DFT results

formula	space group	method	unit-cell edge length a [angstrom]	lattice parameter b [angstrom]	lattice constant c [angstrom]	mass density [g/cm3]	average nearest-neighbor distance [angstrom]	smallest first-neighbour distance of tin [angstrom]
Sn$_{5}$STe$_{4}$	Imm2, No. 44	r2SCAN	4.402	31.32	4.597	5.954	2.961	2.748